DFT results

DFT (r2SCAN) run on rhombohedral CdHfO₃ [R3c, #161] finished: cell volume (hexagonal axes, 30 atoms) = 383.0 Å³, volume per atom = 12.77 Å³
r²SCAN+rVV10 run on triclinic NaPuSn₂Cl₈ [P1̄, #2] finished: volume of the conventional unit cell = 342.2 Å³, number of atoms in the cell = 12
r²SCAN+rVV10 run on orthorhombic Mg₃Au₂Cu [Cmmm, #65] finished: volume of the unit cell = 198.8 Å³, number of atoms in the cell = 12
vdW-DF-cx run on HgZnTe2 [R-3m] finished: unit cell volume (hexagonal axes, 12 atoms) = 307.7 Å³
MACE-MPA-0 (machine-learned potential) run on tetragonal Ni₉Al₃C [P4/mmm, #123] finished: conventional cell volume = 144.0 Å³, number of formula units Z = 1
PET-OMAD-S (machine-learned potential) run on tetragonal MgCdTe₂ [P4/mmm, #123] finished: volume of the conventional unit cell = 105.5 Å³, number of formula units Z = 1, volume per atom = 26.39 Å³
DFT (LDA) run on cubic NaLiAgSb [F4̄3m, #216] finished: unit cell volume (Z = 4) = 299.8 Å³
PET-MAD-S 1.6 (machine-learned potential) run on orthorhombic ordered W₀.₂₅Mo₀.₇₅N [Pmm2, #25] finished: unit cell volume = 80.78 Å³, number of atoms in the cell = 8, volume per atom = 10.10 Å³
DFT (r2SCAN) run on orthorhombic ThSeF₂ [Pmmn, #59] finished: volume of the conventional unit cell (Z = 2) = 139.0 Å³
r²SCANh run on LaGaTe2 [P21/m] finished: unit cell volume (8 atoms) = 238.8 Å³
DFT (PBEsol) run on tetragonal Nb₂MnRu₃ [P4/mmm, #123] (remark: not the ground state) finished: unit cell volume (6 atoms) = 88.67 Å³
DFT (PBEsol) run on tetragonal SiGe [P4̄m2, #115] finished: unit cell volume = 170.3 Å³, number of formula units Z = 4
RPBE run on zinc-blende CdS [F-43m] finished: volume of the unit cell = 217.6 Å³, number of formula units Z = 4
rVV10 run on trigonal WMoSe₃Te [P3m1, #156] finished: cell volume = 135.5 Å³, number of formula units Z = 1
r²SCAN+rVV10 run on cinnabar-type HgSe [P3121] finished: conventional cell volume = 156.7 Å³, number of formula units Z = 3
DFT (r2SCAN) run on tetragonal Be₂PtSe₃ [P4̄m2, #115] finished: volume of the conventional unit cell (12 atoms) = 224.0 Å³
PET-OMat-S (machine-learned potential) run on TiCoSi [P21/m] finished: unit cell volume (18 atoms) = 234.7 Å³, volume per atom = 13.04 Å³
DFT (PBE) run on orthorhombic W₂SO₉ [Cmmm, #65] finished: volume of the unit cell (Z = 2) = 321.7 Å³
DFT (r2SCAN) run on cubic SrPtGe [P2₁3, #198] finished: volume of the conventional unit cell (Z = 4) = 290.9 Å³
DFT (r2SCAN) run on V4P3S [Pmm2] finished: unit cell volume = 113.3 Å³, number of atoms in the cell = 8, volume per atom = 14.16 Å³
r²SCAN+rVV10 run on trigonal V₅Se₆ [P3̄1m, #162] finished: unit cell volume = 207.1 Å³, number of formula units Z = 1
DFT (r2SCAN) run on hexagonal Mn₅Si₃ [P6₃/mcm, #193] finished: unit-cell volume = 202.4 Å³, number of formula units Z = 2, volume per atom = 12.65 Å³
optPBE-vdW run on monoclinic ordered Cs₀.₂₅Rb₀.₇₅I₂ [Cm, #8] finished: cell volume V = 1281 Å³, number of atoms in the cell = 24
DFT (PBE) run on cubic SrSnO3 [Pm-3m] finished: cell volume V (Z = 1) = 69.35 Å³, volume per atom = 13.87 Å³